Computed values

Mobile electrons in magnesium beryllium sulfide MgBeS2 (Cm, monoclinic) was studied in r²SCAN + spin-orbit coupling, where its Seebeck coefficient S at T = 300 K and doping concentration 1e+18 cm⁻³ equals -497 μV K⁻¹, its Seebeck coefficient S at T = 300 K and doping concentration 1e+19 cm⁻³ equals -302 μV K⁻¹, its Seebeck coefficient S at T = 300 K and doping concentration 1e+20 cm⁻³ equals -128 μV K⁻¹ and its Seebeck coefficient S at T = 300 K and doping concentration 1e+21 cm⁻³ equals -30 μV K⁻¹.
RbNaCuBr4 (P-1) was studied in hybrid DFT (HSE06), where its theoretical VBM–CBM gap equals 1.81 eV.
Cu2TeSe (R3m, rhombohedral) was studied in DFT (r2SCAN), where its ε1 at 633 nm equals -5.8 and its imaginary permittivity ε″ at 633 nm equals 1.8.
the chromium aluminum carbide Cr2AlC (R-3m, rhombohedral) was studied in DFT (r2SCAN), where its vibrational free energy at 50 K equals 64 meV per atom, its vibrational free energy at 100 K equals 63 meV per atom, its vibrational free energy at 200 K equals 55 meV per atom, its vibrational free energy at 298 K equals 39 meV per atom, its vibrational free energy at 600 K equals -46 meV per atom and its vibrational free energy at 1000 K equals -215 meV per atom.
Within hybrid DFT (HSE06), carbon incorporated on the oxygen sublattice in barium molybdenum oxide BaMo3O10 (P21/c, monoclinic) (4e (0.37, 0.12, 0.11)) is found to have a (4+/3+) CTL above the VBM of 2.79 eV and a (4+/3+) CTL below the CBM of 0.97 eV.
Within r²SCAN+rVV10, Al2KGeAs (P21/c, monoclinic) is found to have a shear modulus of 32 GPa and an E of 78 GPa.
CsLaTeSe (R3m) was studied in DFT (r2SCAN) (remark: without LO-TO splitting), where its highest-frequency Γ mode without LO–TO splitting equals 153 cm-1.
UCm2N4 (Pbam) was studied in DFT (r2SCAN), where its density-of-states mass of conduction electrons equals 6.1 m₀, its 300 K effective density of conduction-band states NC equals 3.8e+20 per cm³, its ΔE to next CB (same spin) equals 0.00 eV, its effective mass of a hole (m*h) equals 1.6 m₀, its valence band DOS mass equals 2.0 m₀ and its effective valence band density of states (300 K) equals 7.4e+19 per cm³.
Within r²SCAN with the coupling to phonons, Hf4TeS (P63/mmc, hexagonal) is found to have a r2SCAN Sommerfeld coefficient of 4.64 mJ/(mol K²).
Within r²SCAN+rVV10, monolayer SnS2 on RuO2(110) is found to have a work per unit area to rigidly separate the interface of 0.335 J/m², an interlayer distance of 2.40 Å, a contact work function of 5.51 eV and an E_vac(with sheet) − E_vac(without sheet) of 0.0691 eV.
Within DFT (r2SCAN), the (111) surface plane of magnesium niobium oxide Mg3Nb2O8 (C2/m, monoclinic) (top layer a half-occupied layer of O, then a half-occupied layer of O and Mg) is found to have a change in distance of the outermost O atoms from the slab midplane on relaxation of 0.00 Å.
Within r²SCAN+U, Zr15VO32 (P1) is found to have an electric field gradient Vzz at V of 10.3 ×10²¹ V/m², an asymmetry parameter of the electric field gradient at V of 0.23, a magnitude of the V quadrupole coupling constant of 13.0 MHz and a frequency of the uppermost V NQR line of 2.77 MHz.